r2SCAN+rVV10 run on C10H13NO5 [P-1] finished: nearest neighbours (H–O) = 0.98 Å, nearest neighbours (H–N) = 1.04 Å, nearest neighbours (C–H) = 1.08 Å, nearest neighbours (C–O) = 1.22 Å, nearest neighbours (C–C) = 1.38 Å
r2SCAN meta-GGA run on Al₂Si₂O₇ [C2/c, #15] finished: nearest neighbours (Si–O) = 1.59 Å, nearest neighbours (Al–O) = 1.74 Å
r2SCAN meta-GGA run on L21 Co₂HfSi finished: nearest neighbours (Co–Hf) = 2.56 Å, nearest neighbours (Co–Si) = 2.56 Å
r2SCAN meta-GGA run on Cs₄Mg₃F₁₀ [Cmce, #64] finished: nearest neighbours (Mg–F) = 1.91 Å, nearest neighbours (Cs–F) = 2.93 Å
r2SCAN meta-GGA run on Mn₂Pt₃Cu [Pmmm, #47] finished: nearest neighbours (Mn–Pt) = 2.68 Å, nearest neighbours (Pt–Cu) = 2.68 Å
r2SCAN meta-GGA run on Ag₂Au₈In₃ [C2/m, #12] finished: nearest neighbours (Au–In) = 2.75 Å, nearest neighbours (Au–Au) = 2.77 Å, nearest neighbours (Ag–Au) = 2.78 Å
r2SCAN meta-GGA run on Ca11Re4O24 [I41] finished: nearest neighbours (Re–O) = 1.82 Å, nearest neighbours (Ca–O) = 2.22 Å
r2SCAN+rVV10 run on Sc₃In₃UTe₈ [R3̄m, #166] finished: nearest neighbours (Sc–Te) = 2.95 Å, nearest neighbours (U–Te) = 3.09 Å, nearest neighbours (In–Te) = 3.29 Å
r2SCAN meta-GGA run on Sr2ZnMoO6 [Fm-3m] finished: nearest neighbours (Mo–O) = 1.91 Å, nearest neighbours (Zn–O) = 2.06 Å, nearest neighbours (Sr–O) = 2.80 Å
r2SCAN meta-GGA run on Sr₂Pd₃AgSn₄ [P4̄m2, #115] finished: nearest neighbours (Pd–Sn) = 2.66 Å, nearest neighbours (Ag–Sn) = 2.73 Å, nearest neighbours (Sr–Sn) = 3.53 Å
r2SCAN meta-GGA run on TiV₅C₃ [C2/m, #12] finished: nearest neighbours (V–C) = 1.98 Å, nearest neighbours (Ti–C) = 2.03 Å
r2SCAN meta-GGA run on La2MgRh3Ge4 [P-4m2] finished: nearest neighbours (Rh–Ge) = 2.47 Å, nearest neighbours (Mg–Ge) = 2.64 Å, nearest neighbours (La–Ge) = 3.29 Å